{"formula": "C10H18Br2N4Te2Sn", "sg": "P-1", "xc": "GAM", "remark": "doubtful", "harmonic mean of the directional hole effective masses [m_0]": 4.149}
{"formula": "NbNi", "sg": "P21/m", "xc": "HSE", "softest optical mode frequency at q = 0 (negative if unstable) [1/cm]": 85.61}
{"formula": "SnOsBe", "sg": "I4mm", "xc": "r²SCAN", "enthalpy of formation [eV atom⁻¹]": 0.04}
{"formula": "SrAg2ZrCl8", "sg": "P-1", "xc": "r2SCAN+rVV10", "avg. Bader vol. (Ag) [Å3]": 21.5, "avg. Bader vol. (Sr) [Å3]": 19.4, "avg. Bader vol. (Zr) [Å3]": 11.6, "avg. Bader vol. (Cl) [Å3]": 29.8}
{"formula": "CuSr2O2Cl2", "sg": "I4/mmm", "case": "calculated at 600 K", "xc": "r²SCAN", "median phonon MFP for thermal transport [nm]": 6.5, "κ-weighted median phonon speed [km s⁻¹]": 2.8, "median lifetime of heat-carrying phonons [ps]": 2.3}
{"formula": "CaPdIn", "sg": "P-62m", "xc": "r²SCAN", "volume per atom [A^3/atom]": 22.5}
{"formula": "V3Sr5O13", "sg": "P-6", "xc": "r2SCAN+U", "density [g/cm³]": 4.05, "energy relative to competing phases [meV atom⁻¹]": 10}
{"formula": "Pt10YCa", "sg": "Pmmm", "xc": "r²SCAN", "Ca-site V_zz [×10²¹ V/m²]": 3.32, "Ca quadrupolar asymmetry parameter η_Q": 0.02, "magnitude of the Ca quadrupole coupling constant [MHz]": 3.27, "highest NQR transition frequency for Ca [MHz]": 0.702, "Y-site V_zz [×10²¹ V/m²]": 10.2, "Y quadrupolar asymmetry parameter η_Q": 0.05}
{"formula": "InLa3Te2", "sg": "Immm", "case": "(011) facet, half a plane of La termination above Te, La and In", "xc": "r2SCAN+rVV10", "mean of the two principal surface stresses (tension positive) [N/m]": 0.2}
{"formula": "SiO2(101) (P4_12_12) grown on PbO(100)", "xc": "r2SCAN+rVV10", "shortest nearest-neighbor distance across the interface [Å]": 2.32}
{"formula": "Ta3Se4S2", "sg": "P3m1", "xc": "r2SCAN+rVV10", "N(E_F) with SOC [per eV per atom]": 0.49}
{"formula": "Sr2Ca2CuCo3O12", "sg": "Pm", "xc": "r2SCAN+U", "calculated E_gap [eV]": 0.00}